1. BiCsGeI$_6$ in P312, #149: r2SCAN + SOC spin-orbit-induced spin splitting in the valence band 120 meV, conduction band spin-splitting energy 24 meV, k-linear conduction-band spin-splitting coefficient 0.31 eV Å